Calculated properties

SrIn2O4 in Pnma, (100) surface; r²SCAN; surface IP 3.43 eV
Zr2NiGa3 in Cm, monoclinic; r²SCAN; absorption cross section per unit volume of a small sphere in water from 400 to 700 nm 12 μm²/μm³; absorption cross section per unit volume of a small sphere in water from 700 to 1350 nm 5.7 μm²/μm³
Pt2TiO6 in C2/m; r²SCAN; magnetic moment per atom 0.00 μ_B/atom
Sc2ZrNi3Al3 in Amm2; r²SCAN; principal EFG component V_zz at the Sc site 1.28 ×10²¹ V/m²; Sc quadrupolar asymmetry parameter η_Q 0.08; magnitude of e²qQ/h at the Sc site 6.79 MHz; highest NQR transition frequency for Sc 1.45 MHz; principal EFG component V_zz at the Zr site -3.85 ×10²¹ V/m²; Zr quadrupolar asymmetry parameter η_Q 0.71
AuGa5 in C2/m, monoclinic; r²SCAN; average net Bader charge per Au atom -1.06 e; average net Bader charge per Ga atom 0.21 e
MgFeCrO4 in P4122, tetragonal, absolute temperature 600 K; r2SCAN+U; median mean free path (MFP) of heat-conducting phonons 75 nm; median heat-carrier speed 4.4 km/s; median lifetime of heat-carrying phonons 15 ps
single-layer MoSSe (Se side down) on an Ag(100) electrode; r2SCAN+rVV10; unrelaxed work of adhesion 0.728 J m-2; interlayer distance 2.71 Å; contact work function 4.35 eV
ScPd2Si in Cmcm; r²SCAN; plasma energy ħω_p 3.87 eV; r.m.s. Fermi speed 4.87 ×10⁵ m/s; product of resistivity and mean free path 17.9 ×10⁻¹⁶ Ω m²; smallest intraband plasma frequency 2.86 eV; ω_p,max 5.25 eV; resistivity × MFP along the best axis 10.4 ×10⁻¹⁶ Ω m²
calcium orthoarsenate (Ca3(AsO4)2) in R-3m, rhombohedral; r²SCAN; bulk modulus B_0 107 GPa
CuCoCrO4 in P4122, tetragonal, absolute temperature 300 K; r2SCAN+U; lattice heat conductivity 7.3 W m-1 K-1; isotope-pure lattice thermal conductivity (LTC) 7.3 W m-1 K-1; κ_lat (grain size 100 nm) 4.3 W m-1 K-1; thermal diffusivity of the lattice 2.3 mm²/s; heat capacity at constant volume (C_v) 3.10 MJ/(m³ K); C_v-weighted anharmonic phonon linewidth as % of frequency 2.2
VFeAu in I4mm, tetragonal; r²SCAN (remark: metallic, and in good metals electrons carry most of the heat); bulk-to-shear modulus ratio 2.13; longitudinal wave speed c_L 4.56 km/s; shear sound velocity 2.45 km/s; average speed of sound 2.74 km/s; Debye temperature θ_D 333 K; minimum lattice thermal conductivity κ_min 0.88 W m-1 K-1
dilithium cyanamide (Li2CN2) in I4/mmm, tetragonal; r²SCAN; single-axis rms displacement u_rms (Li, 298 K) 0.128 Å; single-axis rms displacement u_rms (C, 298 K) 0.106 Å; single-axis rms displacement u_rms (N, 298 K) 0.119 Å
Cr5NiTe8 in P2/m; r²SCAN; magnetic moment per atom 1.27 μ_B/atom
CaSn(CO3)2 in P21; r²SCAN; mean atomic volume 12.6 Å³/atom
rhombohedral CaC6; r²SCAN; principal EFG component V_zz at the Ca site -3.82 ×10²¹ V/m²; Ca quadrupolar asymmetry parameter η_Q 0.00; magnitude of e²qQ/h at the Ca site 3.77 MHz; highest NQR transition frequency for Ca 0.808 MHz; principal EFG component V_zz at the C site 0.37 ×10²¹ V/m²; C quadrupolar asymmetry parameter η_Q 0.19
P4/nmm LaCuOS(001) grown on P-43m Cu3NbSe4(100); r2SCAN+rVV10 with HSE06 band edges; valence band offset (LaCuOS relative to Cu3NbSe4) 0.90 eV; conduction band offset (LaCuOS relative to Cu3NbSe4) 1.60 eV